r2SCAN+rVV10 gives triclinic Nd2(C2O4)3·6H2O (P-1) an O 2p electron count per atom (filled states) of 4.8 and a DOS-weighted average of E − E_VBM over occupied O 2p states of -3.52 eV.

r2SCAN+rVV10 predicts that tetragonal Sr2Y4Sb3N2 (I4/mmm) has a N 2p electron count per atom (filled states) of 4.3 and a N 2p-band center vs. EF (occupied states) of -2.98 eV.

r2SCAN meta-GGA predicts that MgAuAl (P-62m) has an Au 5d electron count per atom (filled states) of 9.7, an Au 5d-band center vs. EF (occupied states) of -5.81 eV, an Al 3p electron count per atom (filled states) of 2.8 and an Al 3p-band center vs. EF (occupied states) of -3.80 eV.

r2SCAN+rVV10 predicts that orthorhombic Y2ZrS5 (Cmcm) has an Y 4d electron count per atom (filled states) of 1.7, a Zr 4d electron count per atom (filled states) of 2.5, a S 3p electron count per atom (filled states) of 4.7 and a DOS-weighted average of E − E_VBM over occupied S 3p states of -2.15 eV.

r2SCAN+rVV10 gives cubic CsSrCl3 a Cs 5p electron count per atom (filled states) of 6.0, a DOS-weighted average of E − E_VBM over occupied Cs 5p states of -6.12 eV, a Cl 3p electron count per atom (filled states) of 5.8 and a DOS-weighted average of E − E_VBM over occupied Cl 3p states of -0.76 eV.

r2SCAN+U predicts that rhombohedral NiRhO2 (R-3m) has a Ni 3d electron count per atom (filled states) of 8.2, a Ni 3d-band center vs. EF (occupied states) of -3.36 eV, a Rh 4d electron count per atom (filled states) of 7.7, a Rh 4d-band center vs. EF (occupied states) of -2.50 eV, an O 2p electron count per atom (filled states) of 5.0 and an O 2p-band center vs. EF (occupied states) of -4.51 eV.

r2SCAN meta-GGA predicts that monoclinic RaSrAm2O6 (P21/m) has an Am 6d electron count per atom (filled states) of 1.5, a DOS-weighted average of E − E_VBM over occupied Am 6d states of -3.81 eV, an Am 5f electron count per atom (filled states) of 5.9, a DOS-weighted average of E − E_VBM over occupied Am 5f states of -1.34 eV, an O 2p electron count per atom (filled states) of 4.9 and a DOS-weighted average of E − E_VBM over occupied O 2p states of -3.04 eV.

r2SCAN meta-GGA gives Ba2Ca6Pt (Fm-3m) a Ba 5p electron count per atom (filled states) of 6.0, a Ba 5p-band center vs. EF (occupied states) of -14.54 eV, a Pt 5d electron count per atom (filled states) of 9.5 and a Pt 5d-band center vs. EF (occupied states) of -3.28 eV.

r2SCAN meta-GGA predicts that orthorhombic Rb2NbO2F3 (Pnma) has a Rb 4p electron count per atom (filled states) of 6.0, a DOS-weighted average of E − E_VBM over occupied Rb 4p states of -8.11 eV, a Nb 4d electron count per atom (filled states) of 2.5, a DOS-weighted average of E − E_VBM over occupied Nb 4d states of -3.08 eV, an O 2p electron count per atom (filled states) of 4.8 and a DOS-weighted average of E − E_VBM over occupied O 2p states of -1.40 eV.

r2SCAN+rVV10 predicts that trigonal ordered CdTe0.8Se0.2 (P3m1) has a Cd 4d electron count per atom (filled states) of 10, a DOS-weighted average of E − E_VBM over occupied Cd 4d states of -8.39 eV, a Te 5s electron count per atom (filled states) of 1.9, a DOS-weighted average of E − E_VBM over occupied Te 5s states of -10.85 eV, a Te 5p electron count per atom (filled states) of 5.1 and a DOS-weighted average of E − E_VBM over occupied Te 5p states of -2.06 eV.

r2SCAN meta-GGA predicts that tetragonal SrMo2Ge2C (P4/mmm) has a C 2p electron count per atom (filled states) of 3.2 and a C 2p-band center vs. EF (occupied states) of -4.07 eV.

r2SCAN+rVV10 predicts that monoclinic RbCaHgBr5 (C2/c) has a Rb 4p electron count per atom (filled states) of 6.0, a DOS-weighted average of E − E_VBM over occupied Rb 4p states of -9.04 eV, a Hg 5d electron count per atom (filled states) of 10, a DOS-weighted average of E − E_VBM over occupied Hg 5d states of -5.39 eV, a Br 4p electron count per atom (filled states) of 5.7 and a DOS-weighted average of E − E_VBM over occupied Br 4p states of -1.12 eV.

r2SCAN+rVV10 gives C10H8CuN2O6V2 (P-1) a V 3d electron count per atom (filled states) of 3.0, a DOS-weighted average of E − E_VBM over occupied V 3d states of -3.91 eV, a C 2p electron count per atom (filled states) of 2.8, a DOS-weighted average of E − E_VBM over occupied C 2p states of -5.30 eV, an O 2p electron count per atom (filled states) of 4.8 and a DOS-weighted average of E − E_VBM over occupied O 2p states of -3.00 eV.

r2SCAN meta-GGA predicts that hexagonal U2Cr30P19 (P-6) has a U 6d electron count per atom (filled states) of 3.0, a U 5f electron count per atom (filled states) of 3.0, a U 5f-band center vs. EF (occupied states) of -0.76 eV, a Cr 3d electron count per atom (filled states) of 5.2, a Cr 3d-band center vs. EF (occupied states) of -2.26 eV and a P 3p electron count per atom (filled states) of 3.7.

r2SCAN meta-GGA predicts that Mg2Zr2Ag (I4/mmm) has a Zr 4d electron count per atom (filled states) of 3.2, a Zr 4d-band center vs. EF (occupied states) of -1.48 eV, an Ag 4d electron count per atom (filled states) of 9.9 and an Ag 4d-band center vs. EF (occupied states) of -5.40 eV.

r2SCAN+rVV10 gives monoclinic C10H16CuIN4Se2 (C2/c) a N 2p electron count per atom (filled states) of 2.7, a DOS-weighted average of E − E_VBM over occupied N 2p states of -6.66 eV, a H 1s electron count per atom (filled states) of 0.6, a DOS-weighted average of E − E_VBM over occupied H 1s states of -6.80 eV, a Cu 3d electron count per atom (filled states) of 9.8 and a DOS-weighted average of E − E_VBM over occupied Cu 3d states of -1.10 eV.

r2SCAN meta-GGA predicts that cubic Na6ZnF8 (Fm-3m) has a Zn 3d electron count per atom (filled states) of 10, a DOS-weighted average of E − E_VBM over occupied Zn 3d states of -2.69 eV, a F 2p electron count per atom (filled states) of 5.8 and a DOS-weighted average of E − E_VBM over occupied F 2p states of -1.83 eV.

r2SCAN meta-GGA gives rhombohedral SrB2TeO6 (R-3) a B 2p electron count per atom (filled states) of 1.0, a DOS-weighted average of E − E_VBM over occupied B 2p states of -5.42 eV, a Te 5s electron count per atom (filled states) of 1.8, a DOS-weighted average of E − E_VBM over occupied Te 5s states of -8.84 eV, a Te 5p electron count per atom (filled states) of 1.7 and a DOS-weighted average of E − E_VBM over occupied Te 5p states of -6.42 eV.

r2SCAN meta-GGA gives orthorhombic MnFe14Si (Cmmm) a Mn 3d electron count per atom (filled states) of 5.9, a Mn 3d-band center vs. EF (occupied states) of -1.74 eV, a Fe 3d electron count per atom (filled states) of 6.8, a Fe 3d-band center vs. EF (occupied states) of -2.32 eV, a Si 3p electron count per atom (filled states) of 3.3 and a Si 3p-band center vs. EF (occupied states) of -4.45 eV.

r2SCAN meta-GGA predicts that tetragonal Mn2NiCuN (P4/mmm) has a Mn 3d electron count per atom (filled states) of 5.5, a Mn 3d-band center vs. EF (occupied states) of -3.34 eV, a Ni 3d electron count per atom (filled states) of 8.8, a Ni 3d-band center vs. EF (occupied states) of -2.15 eV, a Cu 3d electron count per atom (filled states) of 9.8 and a Cu 3d-band center vs. EF (occupied states) of -3.07 eV.

r2SCAN+rVV10 gives RbGdCdS3 (Cmcm) a Rb 4p electron count per atom (filled states) of 6.0, a DOS-weighted average of E − E_VBM over occupied Rb 4p states of -10.07 eV, a Gd 5d electron count per atom (filled states) of 1.9, a Gd 4f electron count per atom (filled states) of 7.1, a DOS-weighted average of E − E_VBM over occupied Gd 4f states of -3.98 eV and a Cd 4d electron count per atom (filled states) of 10.

r2SCAN meta-GGA gives cubic ZrCoCuAl (F-43m) a Zr 4d electron count per atom (filled states) of 3.4, a Zr 4d-band center vs. EF (occupied states) of -2.64 eV, a Co 3d electron count per atom (filled states) of 7.8, a Co 3d-band center vs. EF (occupied states) of -2.27 eV, a Cu 3d electron count per atom (filled states) of 9.6 and a Cu 3d-band center vs. EF (occupied states) of -3.74 eV.

r2SCAN meta-GGA predicts that tetragonal ScMgCu2 (P4/mmm) has a Sc 3d electron count per atom (filled states) of 2.1, a Sc 3d-band center vs. EF (occupied states) of -1.97 eV, a Cu 3d electron count per atom (filled states) of 9.8 and a Cu 3d-band center vs. EF (occupied states) of -3.27 eV.

r2SCAN meta-GGA predicts that orthorhombic HfV14W (Cmmm) has a Hf 5d electron count per atom (filled states) of 3.4, a Hf 5d-band center vs. EF (occupied states) of -2.07 eV, a V 3d electron count per atom (filled states) of 4.0, a V 3d-band center vs. EF (occupied states) of -1.49 eV, a W 5d electron count per atom (filled states) of 5.2 and a W 5d-band center vs. EF (occupied states) of -2.20 eV.